Simulation summary

Calculations on ThAg2 (space group I4/mmm) with PBEsol yield a magnetization M of 0.00 μB per atom.
Calculations on ThPd5 (space group C2/m) with r2SCAN yield a magnetization M of 0.00 μB per atom.
With r2SCAN+rVV10, we obtain for trigonal Cd₂RbSb₂ (space group P3̄m1) a magnetization M of 0.00 μB per atom.
With r2SCAN, we obtain for LiP2 (space group P2/m) a magnetization M of 0.00 μB per atom.
With r2SCAN, we obtain for rhombohedral As₂HfRhY (space group R3m) a magnetization M of 0.00 μB per atom.
Calculations on trigonal Cu₇K₅P₄ (space group P3̄m1) with r2SCAN yield a magnetization M of 0.00 μB per atom.
Calculations on SrCa2H4Te (space group P4mm) with r2SCAN yield a magnetization M of 0.00 μB per atom.
Calculations on orthorhombic AsCa₂HgP (space group Cmc2₁) with HSE06 yield a magnetization M of 0.00 μB per atom.
Calculations on monoclinic B₂F₇Na (space group C2/c) with PBE yield a magnetization M of 0.00 μB per atom.
Calculations on monoclinic OS₂Y₂ (space group P2₁/c) with r2SCAN yield a magnetization M of 0.00 μB per atom.
With PBEsol, we obtain for K4(CO3)(O2) (space group P-1) a magnetization M of 0.00 μB per atom.
Calculations on monoclinic CoCsS₂ (space group C2/c) with r2SCAN yield a magnetization M of 0.14 μB per atom.
With PBE, we obtain for tetragonal O₆Tm₂W (space group P4₂/mnm) (remark: 4f moments left out) a magnetization M of 0.00 μB per atom.
Calculations on tetragonal Ba₄Mn₂Nb₂O₁₁ (space group I4/mmm) with PBEsol yield a magnetization M of 0.00 μB per atom.
With r2SCAN, we obtain for hexagonal Mg₃Pd (space group P6₃cm) a magnetization M of 0.00 μB per atom.
With r2SCAN, we obtain for hexagonal NbNi₆Zr (space group P6̄m2) a magnetization M of 0.00 μB per atom.
Calculations on orthorhombic Al₃SiTh₃ (space group Imm2) with PBEsol yield a magnetization M of 0.00 μB per atom.
Calculations on monoclinic BaN₂Si (space group C2/c) with HSE06 yield a magnetization M of 0.00 μB per atom.
Calculations on orthorhombic B₄Mn₂Nb (space group Immm) with r2SCAN yield a magnetization M of 0.67 μB per atom.
With r2SCAN, we obtain for orthorhombic BaCu₂Se₂ (space group Pnma) a magnetization M of 0.00 μB per atom.
Calculations on tetragonal MoNbTi (space group I4mm) with r2SCAN yield a magnetization M of 0.00 μB per atom.
Calculations on tetragonal Co₄Si₁₁Y₃ (space group P4mm) with r2SCAN yield a magnetization M of 0.00 μB per atom.
Calculations on orthorhombic CdHg₂I₂Te₂ (space group I2₁2₁2₁) with r2SCAN+rVV10 yield a magnetization M of 0.00 μB per atom.
Calculations on cubic CdMg₂Pt (space group Fm3̄m) with r2SCAN yield a magnetization M of 0.00 μB per atom.